DFT results

Ga₃Ni₂La in Cmcm, orthorhombic was studied in r2SCAN, where its shear modulus equals 54.8 GPa, its Young's modulus equals 141 GPa, its Poisson ratio equals 0.29, its density equals 7.74 g/cm³, its hydrostatic bulk modulus equals 109 GPa and its universal anisotropy index equals 0.09.
Within r2SCAN, Sc₂AsTe in R3m, rhombohedral is found to have a shear modulus of 50.1 GPa, a Young's modulus of 124 GPa, a Poisson ratio of 0.24, a density of 5.28 g/cm³, a hydrostatic bulk modulus of 77.9 GPa and a universal anisotropy index of 0.12.
MgCaLiSiN₃ in C2/m, monoclinic was studied in r2SCAN, where its shear modulus equals 72.4 GPa, its Young's modulus equals 178 GPa, its Poisson ratio equals 0.23, its density equals 2.90 g/cm³, its hydrostatic bulk modulus equals 110 GPa and its universal anisotropy index equals 0.29.
Within r2SCAN, Au₂Mg₂Ca₃P₄ in P-3m1, trigonal is found to have a shear modulus of 42.0 GPa, a Young's modulus of 105 GPa, a Poisson ratio of 0.25, a density of 4.89 g/cm³, a hydrostatic bulk modulus of 68.1 GPa and a universal anisotropy index of 0.22.
L12 AuCu₃ was studied in r2SCAN, where its shear modulus equals 52 GPa and its Young's modulus equals 140 GPa. In experiments on AuCu3 (fcc, Fm-3m), the Young's modulus is 114.74 GPa (polycrystal).
Ir₃Hf₂Mg₂ in R-3m, rhombohedral was studied in r2SCAN, where its shear modulus equals 56.6 GPa, its Young's modulus equals 149 GPa, its Poisson ratio equals 0.32, its density equals 12.8 g/cm³, its hydrostatic bulk modulus equals 133 GPa and its universal anisotropy index equals 0.69.
SnRhV in F-43m, cubic was studied in r2SCAN, where its shear modulus equals 51.0 GPa, its Young's modulus equals 138 GPa, its Poisson ratio equals 0.36, its density equals 8.32 g/cm³, its hydrostatic bulk modulus equals 162 GPa and its universal anisotropy index equals 0.00.
Within r2SCAN, W₂TaSi₄N₉ in P3m1, trigonal is found to have a shear modulus of 88 GPa and a Young's modulus of 214 GPa.
Hf5Ru8In5 in I4/m was studied in r2SCAN, where its shear modulus equals 70 GPa and its Young's modulus equals 181 GPa.
Within r2SCAN+rVV10, Fe₂CdS₄ in P-3m1, trigonal is found to have a shear modulus of 16 GPa and a Young's modulus of 43 GPa.
NiAg₂F₄ in Pbam, orthorhombic was studied in r2SCAN+U, where its shear modulus equals 21.0 GPa, its Young's modulus equals 57.5 GPa, its Poisson ratio equals 0.37, its density equals 6.45 g/cm³, its hydrostatic bulk modulus equals 65.2 GPa and its universal anisotropy index equals 0.91.
Within r2SCAN, Y₅S₆ in C2/m, monoclinic is found to have a shear modulus of 49.7 GPa, a Young's modulus of 123 GPa, a Poisson ratio of 0.24, a density of 4.21 g/cm³, a hydrostatic bulk modulus of 78.2 GPa and a universal anisotropy index of 0.93.
Al₂TaHf₃C₂ in P3m1, trigonal was studied in r2SCAN, where its shear modulus equals 119 GPa, its Young's modulus equals 286 GPa, its Poisson ratio equals 0.20, its density equals 10.4 g/cm³, its hydrostatic bulk modulus equals 159 GPa and its universal anisotropy index equals 0.07.
WSnMnO₆ in P-31c, trigonal was studied in r2SCAN+U, where its shear modulus equals 55.2 GPa, its Young's modulus equals 144 GPa, its Poisson ratio equals 0.31, its density equals 6.91 g/cm³, its hydrostatic bulk modulus equals 114 GPa and its universal anisotropy index equals 0.69.
Sn₂Au₂Pd₃ in C2/m, monoclinic was studied in r2SCAN, where its shear modulus equals 14.4 GPa, its Young's modulus equals 41.5 GPa, its Poisson ratio equals 0.44, its density equals 12.9 g/cm³, its hydrostatic bulk modulus equals 110 GPa and its universal anisotropy index equals 15.
Within r2SCAN, AgMgLa in P-62m, hexagonal is found to have a shear modulus of 13.4 GPa, a Young's modulus of 36.8 GPa, a Poisson ratio of 0.38, a density of 5.70 g/cm³, a hydrostatic bulk modulus of 49.6 GPa and a universal anisotropy index of 1.7.
Within r2SCAN, TiNiB3 in Cmcm is found to have a shear modulus of 186 GPa, a Young's modulus of 450 GPa, a Poisson ratio of 0.21, a density of 5.55 g/cm³, a hydrostatic bulk modulus of 258 GPa and a universal anisotropy index of 0.17.
Within r2SCAN+rVV10, Sc₄GeTe₄ in C2/m, monoclinic is found to have a shear modulus of 36 GPa and a Young's modulus of 87 GPa.
Within r2SCAN+U, Ge₂MoO₆ in C2/c, monoclinic is found to have a shear modulus of 50.1 GPa, a Young's modulus of 125 GPa, a Poisson ratio of 0.24, a density of 4.70 g/cm³, a hydrostatic bulk modulus of 79.5 GPa and a universal anisotropy index of 0.78.